First-principles data

- Ba2CrO4 (P21/c), at 300 K: r2SCAN+U third- to second-order force ratio F3/F2 in percent at classical thermal displacements 18, four-phonon scattering as a percentage of all scattering of heat-carrying phonons 23, percentage contribution of tunneling to thermal conductivity 44
- triclinic Ca(HSeO₃)₂·H₂O (P1̄), at 300 kelvin: r2SCAN meta-GGA third- to second-order force ratio F3/F2 in percent at classical thermal displacements 18